Computed values

Compound	Symmetry	Functional	Sommerfeld coefficient γ [mJ/(mol K²)]
tetragonal PtRh	I4₁/amd	PBEsol+DMFT	9.880